Simulation summary

According to PET-OMAD-S (machine-learned potential), FeSi-type CoSi (at p = 4.5 GPa) has a frequency of the lowest Γ-point optical mode (negative values denote imaginary frequencies) of 197.8 cm^-1, an orientation-averaged linear thermal expansion coefficient αL(300 K) of 8.062 10⁻⁶/K, a Grüneisen parameter at 300 K of 1.772, a heat capacity Cp at 300 K of 42.48 J/(mol K) and an entropy at 298.15 K of 39.76 J/(mol K). When CoSi (P213) at ambient pressure is measured, the linear thermal expansion coefficient is 11.1 10⁻⁶/K (293 to 1073 K), the heat capacity is 10.6 cal/(mol K) (293 K) and the standard entropy is 10.3 cal/(mol K) (single crystal, 298 K).
According to a learned potential, harmonic, on a structure that the potential relaxed and DFT didn't, Bi2TeO6 [P21/c, #14] has an ω_upper/ω_lower of the lowest phonon gap (MLIP, 1 if none) of 1.07, an EZP (ML potential) of 62.4 meV atom⁻¹ and a harmonic lattice entropy at 298 K from ML force field phonons of 203.4 J/(mol K).
According to self-consistent phonons (a learned potential corrected by PBEsol, on DFT's structure as the potential relaxed it when warm), ThOSe [P4/nmm] (temperature: 300) has a SCPH phonon entropy at 300 K using a machine-learned potential corrected to PBEsol of 90.6 J/(mol K) and a lowest dynamically stable temperature from SCPH with a PBEsol-corrected potential of 0.0 K. When ThOSe (P4/nmm) is measured, the standard entropy is 93.5 J/(mol K) (PbFCl type, 298.15 K, calorimetry).
At the DFT (PBEsol) level, Rb3As [P63/mmc, #194] shows a frequency of the lowest Γ-point optical mode (negative values denote imaginary frequencies) of 36.28 cm^-1, an orientation-averaged linear thermal expansion coefficient αL(300 K) of 38.52 10⁻⁶/K, a Grüneisen parameter at 300 K of 1.416, a heat capacity Cp at 300 K of 104.00 J/(mol K) and an entropy at 298.15 K of 231.24 J/(mol K).
According to DFT (PBEsol), Mg2NiAgSb2 [P-4m2, #115] has an orientation-averaged linear thermal expansion coefficient αL(300 K) of 14.41 10⁻⁶/K, a Grüneisen parameter at 300 K of 1.716, a heat capacity Cp at 300 K of 146.22 J/(mol K) and an entropy at 298.15 K of 207.60 J/(mol K).
According to DFT (PBEsol), Na3Y2LuS6 [C2/m, #12] has a relative permittivity εr (electronic contribution, averaged over directions) of 5.430, an orientation-averaged linear thermal expansion coefficient αL(300 K) of 17.13 10⁻⁶/K, a Grüneisen parameter at 300 K of 1.403, a heat capacity Cp at 300 K of 284.6 J/(mol K), an entropy at 298.15 K of 370.7 J/(mol K) and a directionally averaged long-wavelength refractive index of 2.330.
According to PET-OMAD-S (machine-learned potential), HfTaCN [P4/mmm, #123] has an entropy at 298.15 K of 89.48 J/(mol K).
At the PET-MAD, harmonic, on a structure that the potential relaxed and DFT didn't level, TlAg3O3 [P2/c, #13] shows an ω_upper/ω_lower of the lowest phonon gap (MLIP, 1 if none) of 1.12, an EZP (ML potential) of 39.5 meV atom⁻¹ and a harmonic lattice entropy at 298 K from ML force field phonons of 240.1 J/(mol K).
According to a learned potential, harmonic, at constant volume, on a structure that the potential relaxed and DFT didn't, Pd2AgH2 [I4/mmm] has a lattice specific heat Cv at 298 K (harmonic phonons, ML potential) of 104.5 J/(mol K).
At the DFT (PBEsol) level, delafossite CuScO2 [R-3m] shows an entropy at 298.15 K of 88.64 J/(mol K).
At the PBEsol+DMFT at 600 K with a fixed double counting level, CsCl-type TiCo (double counting: fixed, kelvin: 600) shows a relative DMFT spectral weight of the magnetic ions at the poorer gap edge (taken as 0 for no gap or a gap set by a wide band) of 0.0 % and an electronic heat capacity coefficient by DMFT of 10.6 mJ/(mol K²).
According to DFT (PBEsol), B20 OsSi has a frequency of the lowest Γ-point optical mode (negative values denote imaginary frequencies) of 119.0 cm^-1, an orientation-averaged linear thermal expansion coefficient αL(300 K) of 4.367 10⁻⁶/K, a Grüneisen parameter at 300 K of 1.149, a heat capacity Cp at 300 K of 43.28 J/(mol K) and an entropy at 298.15 K of 50.60 J/(mol K).
According to PET-OMAD-S (machine-learned potential), rocksalt CaSe (at p = 2 GPa) has an orientation-averaged linear thermal expansion coefficient αL(300 K) of 14.67 10⁻⁶/K, a Grüneisen parameter at 300 K of 1.588, a heat capacity Cp at 300 K of 48.34 J/(mol K) and an entropy at 298.15 K of 68.10 J/(mol K). In the lab, CaSe (B1, Fm-3m) at ambient pressure shows a heat capacity of 48.1 J/(mol K) (298.15 K). In the lab, CaSe (Fm-3m) at ambient pressure shows a standard entropy of 67 J/(mol K) (single crystal, 298 K).
At the r2SCAN, harmonic, at constant volume level, double perovskite La2MgGeO6 (element: La) shows a harmonic heat capacity at 298 K by r2SCAN of 194 J/(mol K).
At the PET-OMAD-S (machine-learned potential) level, WRe [Pm-3m, #221] shows an orientation-averaged linear thermal expansion coefficient αL(300 K) of 6.647 10⁻⁶/K, a Grüneisen parameter at 300 K of 2.489, a heat capacity Cp at 300 K of 48.88 J/(mol K) and an entropy at 298.15 K of 75.48 J/(mol K).
At the PET-OMat, harmonic (on a structure that the potential relaxed and DFT didn't) level, MnNiGeSb [P3m1, #156] shows an ω_upper/ω_lower of the lowest phonon gap (MLIP, 1 if none) of 1.08, an EZP (ML potential) of 29.4 meV atom⁻¹, a harmonic lattice entropy at 298 K from ML force field phonons of 138.0 J/(mol K) and a lattice specific heat Cv at 298 K (harmonic phonons, ML potential) of 94.4 J/(mol K).